First-principles data

Compound & Symmetry & System & Functional & Result \\
\hline
ThMgZn & P-62m & - & r²SCAN & ε$_{2}$^inter(0.5 eV) 87; ε$_{2}$^inter(0.75 eV) 67; ε$_{2}$^inter(1 eV) 65; ε$_{2}$^inter(1.25 eV) 52; ε$_{2}$^inter(1.5 eV) 47; ε$_{2}$^inter(2 eV) 24 \\
Rh$_{2}$CuAl (110) surface & Fm-3m & 6.3 Å slab & rev-vdW-DF2 & computed band gap 0.00 eV \\